Q: What does r²SCAN give for Cu4NiSe4 (No. 121)?
A: The total magnetic moment per formula unit is 0.00 μB.

Q: What does GGA-PBE give for Al2MnCo (P4/mmm)?
A: The net magnetic moment is 2.18 μB/formula unit.

Task: estimate the r²SCAN result for CuHf2O5 (No. 19).
Answer: total spin moment 0.00 μB/formula unit

Task: estimate the HSE result for AgCrP2S6 (silver chromium thiophosphate) (No. 13) (remark: not the ground state).
Answer: magnetic moment 3.0 μB per formula unit

Q: What does r²SCAN give for CoZn3 (I4/mmm)?
A: The magnetic moment is 1.0 μB/formula unit.

Q: What does r²SCAN give for Ti4Co7Sn6 (R-3m)?
A: The magnetic moment is 0.00 μB per formula unit.

Q: What does PW91 give for MnPdCoPt5 (No. 25) (remark: another spin order may be lower)?
A: The total magnetic moment is 7.05 μB per formula unit.

Task: estimate the r²SCAN result for V2GeAs3 (No. 8).
Answer: magnetic moment per formula unit 0.00 μB

Task: estimate the r²SCAN result for Co5Ni2In11 (No. 5) (remark: the magnetic order is undecided).
Answer: total moment μ_tot 1.94 μB per formula unit

Task: estimate the r²SCAN result for Fe4Ni15Al (No. 123).
Answer: net magnetic moment 22.25 μB per formula unit

Task: estimate the r2SCAN+D4 result for AuPO4 (gold(III) phosphate) (No. 85).
Answer: magnetic moment 0.00 μB/formula unit

Task: estimate the r²SCAN result for Pd2AsO4 (P-1).
Answer: net moment per formula unit 0.39 μB